Calculated properties

SrMnSeO₆ [P312], (112̄0)-oriented surface, outermost layer O, subsurface O and O, from the bulk band edges by hybrid DFT (HSE06) -> surface ionization energy 8.36 eV
Rh₂P (dirhodium phosphide) [Fm3̄m] by DFT (r2SCAN) -> EPC constant λ 0.18, relative contribution of the three lowest phonon branches to λ 60 %, superconducting transition temperature 0.00 K, T_c (anisotropic) 0.00 K, electronic heat capacity coefficient renormalised by electron-phonon coupling 2.5 mJ/(K² mol of formula units), sum of the spin-up and spin-down DOS at the Fermi energy 0.30 per eV per atom [measured: superconducting temperature 1.3 K (C1)]
Hg₃HfSe₂F₆ [P3̄m1] by DFT (r2SCAN) -> fluorine 2p occupation number per atom 5.6, fluorine 2p band centre (filled states only, valence band top at zero) -2.41 eV
Zn2MnBr6 [Ibam] by r2SCAN+U+rVV10 -> T_MF 6.6 K, paramagnetic Curie–Weiss temperature -6.6 K, energy width of the spin-wave spectrum 0.68 meV, spin-wave velocity along the fastest direction 0.65 km/s